DFT results

compound & symmetry & theory & result \\
\hline
tetragonal spinel LiZnNbO₄ & - & r2SCAN & valence-band separation Ev1 − Ev2 0.13 eV \\
Ga₃SiCN₃ & Pm & r2SCAN & B0 205 GPa \\